r²SCAN+rVV10 predicts that trigonal Bi₃TeBr₇ [P3m1, no. 156] has an energy above the ground-state hull of 14 meV per atom, a cohesive energy of the solid of 2.59 eV per atom, a density of 5.62 g/cm^3 and a formation energy per atom including spin-orbit coupling of -0.641 eV per atom.
r²SCAN+rVV10 predicts that K2AgTaTe4 [Fddd] has a Ta–Te nearest-neighbor distance of 2.62 Å, an Ag–Te nearest-neighbor distance of 2.79 Å and a K–Te nearest-neighbor distance of 3.64 Å.
r2SCAN meta-GGA gives monoclinic barium yttrium platinum oxide Ba₄YPt₃O₁₂ [C2/m, no. 12] a density of states at the Fermi level of 0.40 per eV per atom.
r²SCAN+rVV10 gives hexagonal W₂Se₃S [P-6m2, no. 187] (temperature: 600 K) a κ_lat of 25 W/mK, a lattice thermal conductivity κ_pure of isotopically pure material of 27 W/mK, a phonon thermal conductivity for a grain size of 100 nm of 13 W/mK, a phonon thermal diffusivity of 13 mm²/s, a CV per unit volume of 2.02 MJ/(m³ K) and a heat-capacity-weighted anharmonic phonon linewidth as a percentage of frequency of 0.45.
RPA+ on r²SCAN's orbitals gives migration of the P interstitial in magnesium oxide MgO (charge state -1) (remark: this method missed its lab check) a migration energy Em for 3D transport of 1.26 eV.
r2SCAN meta-GGA gives Ga3AlBi3As [Pm] a DOS within ~0.2 eV of EF of 0.056 states/eV per atom.
HISS predicts that TaNi3 [Pm-3n] has a theoretical Eg of 0.00 eV.
r2SCAN meta-GGA gives monoclinic intermetallic La₂AlSn₂ [C2/m, no. 12] a La 5d partial density of states at the Fermi level per eV per La atom of 0.41, a La 4f partial density of states at the Fermi level per eV per La atom of 0.049, an Al 3p partial density of states at the Fermi level per eV per Al atom of 0.091, a Sn 5s partial density of states at the Fermi level per eV per Sn atom of 0.012 and a Sn 5p partial density of states at the Fermi level per eV per Sn atom of 0.16.
r2SCAN meta-GGA gives rhombohedral intermetallic Hf₂Co₃Sn₂ [R3m, no. 160] a K0 of 147 GPa.
r²SCAN with HSE06 band edges gives a H interstitial (Hᵢ) in orthorhombic Zr₂WO₄(PO₄)₂ [Pbcn, no. 60] an E(+1/0) - E_VBM of 3.90 eV and an E_CBM - E(+1/0) of 1.38 eV.
r²SCAN+rVV10 predicts that orthorhombic intermetallic Hf₃ZrAu₄In₂ [Amm2, no. 38] has a DOS within ~0.4 eV of EF of 0.520 states/eV per atom and a Hf₂Au₂In–Zr₂Au₂In mixing energy (P42/mnm endmembers as reference) of -0.013 meV per atom.
r2SCAN meta-GGA predicts that rhombohedral intermetallic Sc₄NiCu₂Al [R-3m, no. 166] has a worst-axis resistivity scaling figure of merit ρ0 × λ of 14.2 ×10⁻¹⁶ Ω m².